| Compound | Space group | Functional | Result |
|---|---|---|---|
| Li2CuBr4 | C2/m | r2SCAN+U | field gradient Vzz (Li) 0.055 ×10²¹ V/m²; field gradient's asymmetry (Li) 0.84; quadrupole coupling size (Li) 0.053 MHz; highest NQR line (Li) 0.029 MHz; field gradient Vzz (Cu) -12.2 ×10²¹ V/m²; field gradient's asymmetry (Cu) 0.05 |
| NaCsTe | No. 187 | vdW-DF3-opt1 | lowest optical phonon at the zone centre (negative if imaginary) 51.19 cm⁻¹ |